compound  space group  functional  result
IrBiTe  P213  r2SCAN  volume of the unit cell 283.2 Å³; number of formula units Z 4
MnOF  P41212  HSE06  unit cell volume 127.4 Å³; number of formula units Z 4
Co2Ni2Ir5  C2/m  r2SCAN  unit cell volume 232.4 Å³; number of atoms in the cell 18; volume per atom 12.91 Å³
RbSr2TaO5  Immm  PBEsol  unit cell volume 285.0 Å³; number of atoms in the cell 18